Tl3InP2Bi2 (C2) was studied in hybrid DFT (HSE06), where its unit cell volume (16 atoms) equals 525.2 Å³.

K2CrCl6 (Fm-3m) was studied in r²SCAN+U, where its conventional cell volume (Z = 4) equals 916.6 Å³ and its volume per atom equals 25.46 Å³.